AsTeI (C2/m) was studied in r2SCAN+rVV10, where its net moment equals 0.00 μB/formula unit. Within r²SCAN, Sc3Ga2Si (Cmcm) is found to have a magnetic moment of 0.00 μB per formula unit. Within r2SCAN+SOC, titanium monophosphide (TiP) (P-6m2) is found to have a net moment of 0.85 μB/formula unit. Within MS-PBEl, FeMn2CoAl2 (I4/mmm) (remark: another spin order may be lower) is found to have a total moment μ_tot of 8.8 μB per formula unit. WTiCrC3 (P3m1) was studied in r2SCAN-L (remark: another spin order may be lower), where its magnetic moment equals 0.58 μB/formula unit. Within r²SCAN, CaLa3Mg (C2/m) is found to have a magnetic moment of 0.00 μB/formula unit. Within HSE, rhombohedral lead scandium niobate (R3) is found to have a net moment of 0.00 μB/formula unit. La3ZnSn2 (Cmcm) was studied in r2SCAN+rVV10, where its magnetic moment equals 1.37 μB/formula unit.